First-principles data

MnF₄ [I4₁md, no. 109]
functional: r2SCAN+U
density: 3.81 g/cm³
energy above competing phases: -103 meV/atom